Compound & Symmetry & Theory & Result \\
\hline
rhombohedral ordered Cd$_{0.5}$Hg$_{0.5}$Te & R3m & PBEsol & unit-cell volume (hexagonal axes, 12 atoms) 411.9 Å³; volume per atom 34.33 Å³ \\
body-centered cubic niobium metal & - & SevenNet-l3i5 (machine-learned potential) & volume of the unit cell (2 atoms) 36.62 Å³ \\
cubic molybdenum monocarbide & Fm$\bar{3}$m & PET-MAD-S 1.6 (machine-learned potential) & unit cell volume (Z = 4) 83.40 Å³ \\
ilmenite CdSnO3 & R-3 & LDA & volume of the conventional unit cell (hexagonal axes, Z = 6) 383.1 Å³ \\
tetragonal TiW$_{2}$ & I4/mmm & r2SCAN+rVV10 & conventional cell volume 95.34 Å³; number of formula units Z 2 \\
trigonal Sr$_{3}$Ag$_{2}$Zn$_{2}$Sb$_{4}$ & P$\bar{3}$m1 & PBEsol & cell volume 299.5 Å³; number of atoms in the cell 11 \\
monoclinic La$_{4}$O$_{3}$N$_{2}$ & C2/m & r²SCAN & unit cell volume 348.3 Å³; number of atoms in the cell 18 \\
hexagonal thallous phosphate (Tl$_{3}$PO$_{4}$) & P6$_{3}$ & r2SCAN+rVV10 & cell volume (16 atoms) 297.4 Å³; volume per atom 18.59 Å³ \\